Computed values

1. CsCu2P (No. 141): HSE cell volume V 492.7 Å³, number of atoms in the cell 16, volume per atom 30.79 Å³
2. dhcp aluminum: EAM (force field) cell volume V 66.44 Å³, number of atoms in the cell 4
3. ZrV2S5 (No. 2): r²SCAN+rVV10 volume of the conventional unit cell 915.8 Å³, number of formula units Z 6, volume per atom 19.08 Å³
4. Cd3S2Se (P3m1): PW91 conventional cell volume (Z = 1) 163.8 Å³
5. NbNi4Ag (F-43m): GGA-PBEsol conventional cell volume (24 atoms) 293.9 Å³
6. V4Fe8Ga3Si (Pm-3m): r²SCAN cell volume (Z = 1) 189.8 Å³
7. FrLiMgTeSe (C2221): r²SCAN+SOC unit cell volume 640.7 Å³, number of atoms in the cell 20
8. delta-Ni2Al3 (No. 164): MACE-MPA-0 (machine-learned potential) cell volume V 69.25 Å³, number of formula units Z 1